With PET-OMAD-S+D3(BJ) (machine-learned potential), we obtain for InAl3As2P2 (C2) a cell volume V of 354.1 Å³ and a number of formula units Z of 2.
Calculations on Sr<sub>2</sub>CuO<sub>2</sub>ClI (I4mm) with DFT (PBEsol) yield a unit cell volume of 280.7 Å³ and a number of atoms in the cell of 14.
Calculations on AlCoRhNi (Pmmm) with r2SCAN meta-GGA (remark: doubtful) yield a unit-cell volume of 49.16 Å³ and a number of formula units Z of 1.
Calculations on NaCoMnO<sub>4</sub> (Imma) with DFT (PBE) yield a unit-cell volume of 296.8 Å³, a number of formula units Z of 4 and a volume per atom of 10.60 Å³.
Calculations on KHgBiBr<sub>3</sub>Cl<sub>3</sub> (P1) with DFT (PBEsol) (remark: doubtful: it relaxed to a cell whose proportions differ from the given one's by over 8%) yield a volume of the conventional unit cell of 304.5 Å³ and a number of atoms in the cell of 9.
With PET-OMat-S (machine-learned potential), we obtain for CdMn<sub>3</sub>Te<sub>4</sub> (P-3m1) (remark: not the ground state) a conventional cell volume of 198.6 Å³ and a number of atoms in the cell of 8.
With MACE-MPA-0 (machine-learned potential), we obtain for Co<sub>5</sub>Ge<sub>2</sub>Si<sub>3</sub> (C2/m) a volume of the conventional unit cell of 223.5 Å³ and a number of formula units Z of 2.
Calculations on Li<sub>2</sub>MgSnSe<sub>3</sub>S (P1) with DFT (PBEsol) yield a unit cell volume of 195.8 Å³ and a number of formula units Z of 1.
With r2SCAN+rVV10, we obtain for WTiS<sub>2</sub>Se<sub>2</sub> (R3m) a conventional cell volume (hexagonal axes, Z = 3) of 359.0 Å³ and a volume per atom of 19.95 Å³.
Calculations on TiW<sub>3</sub> (Cmmm) with EAM (force field) yield a volume of the unit cell (Z = 2) of 130.2 Å³ and a volume per atom of 16.28 Å³.
With DFT-LDA, we obtain for HfTi<sub>3</sub>C<sub>4</sub> (Pm-3m) a cell volume of 82.34 Å³ and a number of formula units Z of 1.
With DFT (PBEsol), we obtain for BiRuFe<sub>2</sub>O<sub>6</sub> (R3) a conventional cell volume (hexagonal axes) of 338.4 Å³ and a number of atoms in the cell of 30.
With PET-MAD-S 1.6 (machine-learned potential), we obtain for Ag<sub>2</sub>Te<sub>2</sub>Se (C2/m) a volume of the unit cell of 266.8 Å³ and a number of atoms in the cell of 10.
With r2SCAN meta-GGA, we obtain for ordered Hf<sub>0.5</sub>Ti<sub>0.5</sub>O<sub>2</sub> (Pnc2) a volume of the conventional unit cell (12 atoms) of 135.2 Å³.
With r2SCAN+rVV10, we obtain for HPO<sub>3</sub> (P2<sub>1</sub>2<sub>1</sub>2<sub>1</sub>) a conventional cell volume (20 atoms) of 214.0 Å³.
With PBE+D3(BJ), we obtain for zirconium disulfide (P-3m1) a conventional cell volume (3 atoms) of 65.38 Å³.
With r2SCAN+rVV10, we obtain for NaB3O5 (Cm) a unit-cell volume of 464.8 Å³, a number of atoms in the cell of 36 and a volume per atom of 12.91 Å³.
Calculations on lanthanum cobaltite (P-1) with r2SCAN meta-GGA yield a unit cell volume of 113.7 Å³ and a number of formula units Z of 2.
Calculations on Ca<sub>2</sub>ScAsO<sub>6</sub> (R-3) with r2SCAN meta-GGA yield a cell volume V (hexagonal axes) of 336.9 Å³ and a number of atoms in the cell of 30.
Calculations on cubic potassium hexabromoiridate(IV) with r2SCAN meta-GGA yield a cell volume V (Z = 4) of 1091 Å³.
Calculations on InZn3GaSe6 (R3m) with r2SCAN+D3(BJ) yield a unit cell volume (hexagonal axes, Z = 3) of 778.2 Å³.
Calculations on Sc2GeTe (R-3m) with r2SCAN meta-GGA yield a volume of the unit cell (hexagonal axes, Z = 3) of 280.7 Å³.
Calculations on CaPtGe<sub>2</sub> (R-3m) with r2SCAN meta-GGA yield a volume of the conventional unit cell (hexagonal axes) of 242.5 Å³ and a number of atoms in the cell of 12.
With HSE06 hybrid DFT, we obtain for Hf<sub>3</sub>Zr<sub>4</sub>GeO<sub>16</sub> (P1) a cell volume of 275.0 Å³ and a number of formula units Z of 1.